DFT results

Crystal & Space group & Method & Remark & Result \\
\hline
S3 Sc2 & Immm & r²SCAN+rVV10 & - & cell volume V (10 atoms) 212.6 Å³ \\
BaMgS2 & I-42d & r²SCANh & - & cell volume 431.2 Å³; number of atoms in the cell 16 \\
LiTl2InF6 & Fm-3m & HSE06 & - & conventional cell volume (Z = 4) 614.4 Å³ \\
Al3 Mg1 Si5 & P$\bar{4}$3m & r2SCAN & - & unit cell volume 190.0 Å³; number of atoms in the cell 9 \\
Al1 Au2 Zn2 & Cmc2$_1$ & r2SCAN & - & volume of the conventional unit cell (20 atoms) 327.2 Å³ \\
Ga4 N1 Ti8 & P6$_3$/mmc & r2SCAN & - & unit cell volume (26 atoms) 409.8 Å³ \\
rock-salt VN & Fm-3m & revTPSS & - & volume of the conventional unit cell (8 atoms) 69.44 Å³ \\
ordered PbZr$_{0.5}$Ti$_{0.5}$O$_3$ & Amm2 & MACE-MPA-0 (machine-learned potential) & doubtful: it relaxed to a cell whose proportions differ from the given one's by over 8% & unit cell volume 297.6 Å³; number of atoms in the cell 20 \\